Calculations on Al2PbBr6 (#146) with vdW-DF2 yield a volume of the unit cell (hexagonal axes) of 980.2 Å³ and a number of formula units Z of 3. Calculations on Na3VB6O13 (#19) with SCAN yield a volume of the unit cell of 956.8 Å³ and a number of formula units Z of 4. With r²SCAN, we obtain for MnTiO3 (#62) a volume of the unit cell of 204.4 Å³ and a number of atoms in the cell of 20. Calculations on Nb4Ir5Zn (#123) with r²SCAN yield a volume of the unit cell (Z = 1) of 154.2 Å³. With r²SCAN, we obtain for Zr10Sn3Bi3 (#189) a volume of the unit cell of 372.5 Å³ and a number of atoms in the cell of 16. Calculations on Sr2ZrPbO6 (P4/mmm) with GGA-PBE yield a volume of the unit cell (10 atoms) of 153.1 Å³. Calculations on CdSiF6 (#148) with r²SCAN yield a volume of the unit cell (hexagonal axes) of 295.8 Å³ and a number of formula units Z of 3. With GGA-PBE, we obtain for LuBiO4 (#15) a volume of the unit cell (24 atoms) of 316.1 Å³ and a volume per atom of 13.17 Å³. Calculations on CoAu3Sn4 (#164) with MACE-MPA-0 (machine-learned potential) yield a volume of the unit cell of 174.6 Å³, a number of atoms in the cell of 8 and a volume per atom of 21.82 Å³. With r²SCAN, we obtain for Sr3Zn2Si2 (#12) a volume of the unit cell of 375.5 Å³, a number of formula units Z of 2 and a volume per atom of 26.82 Å³. With GGA-PBEsol, we obtain for Ti4WCo (#65) a volume of the unit cell of 178.5 Å³ and a number of atoms in the cell of 12. Calculations on Ga3AlNAs3 (#25) with LDA yield a volume of the unit cell of 148.9 Å³ and a number of formula units Z of 1. With r²SCAN, we obtain for Hf4B2N3 (#164) a volume of the unit cell (Z = 1) of 99.45 Å³. With CHGNet 0.3.0 (machine-learned potential), we obtain for Li3Te (Pm-3m) a volume of the unit cell (Z = 1) of 77.74 Å³ and a volume per atom of 19.44 Å³. Calculations on ZrTi3Si4 (#25) with GGA-PBE yield a volume of the unit cell of 126.8 Å³ and a number of formula units Z of 1. With r²SCAN, we obtain for YPd2Ga3 (#191) a volume of the unit cell of 103.6 Å³ and a number of atoms in the cell of 6. Calculations on Al5GaN5As (#1) with HSE yield a volume of the unit cell of 145.5 Å³ and a number of atoms in the cell of 12. With GGA-PBE, we obtain for HfZrSi2O8 (P-4m2) a volume of the unit cell of 125.7 Å³ and a number of formula units Z of 1. Calculations on C16H28CuN2O10S4 (#2) with r²SCAN+rVV10 yield a volume of the unit cell (61 atoms) of 568.5 Å³. With GGA-PBEsol, we obtain for Ag3Sn (#63) a volume of the unit cell (Z = 4) of 296.7 Å³. Calculations on InGaAlN3 (#156) with GGA-PBE yield a volume of the unit cell (6 atoms) of 76.58 Å³. With GGA-PBEsol, we obtain for In10Sb3PAs6 (#1) a volume of the unit cell of 595.5 Å³ and a number of atoms in the cell of 20. Calculations on TiV2O7 (#15) with r²SCAN+U yield a volume of the unit cell (40 atoms) of 723.6 Å³ and a volume per atom of 18.09 Å³. Calculations on YMg14Hf (#38) with r²SCAN yield a volume of the unit cell (Z = 2) of 745.3 Å³. Calculations on SrMgSb (#139) with SOGGA yield a volume of the unit cell (Z = 4) of 343.3 Å³ and a volume per atom of 28.60 Å³. With CHGNet 0.3.0 (machine-learned potential), we obtain for La2SO6 (#15) a volume of the unit cell of 501.4 Å³ and a number of formula units Z of 4. With SevenNet-0 (machine-learned potential), we obtain for ordered K0.5Li0.5F (#166) a volume of the unit cell (hexagonal axes, 12 atoms) of 262.9 Å³. Calculations on Ba2Ag2SeTeBr2 (P4mm) with HISS+SOC yield a volume of the unit cell (Z = 1) of 238.5 Å³ and a volume per atom of 29.81 Å³. With r²SCAN, we obtain for LaCuSTe (#14) a volume of the unit cell of 379.5 Å³, a number of atoms in the cell of 16 and a volume per atom of 23.72 Å³. With SevenNet-l3i5 (machine-learned potential), we obtain for Pb4SnS4Se (#160) a volume of the unit cell (hexagonal axes) of 818.2 Å³ and a number of formula units Z of 3. Calculations on Pb3S2Se (#15) with WC yield a volume of the unit cell (Z = 4) of 636.7 Å³ and a volume per atom of 26.53 Å³. Calculations on GaAsO4 (#14) with r²SCAN+rVV10 yield a volume of the unit cell of 113.0 Å³ and a number of atoms in the cell of 12.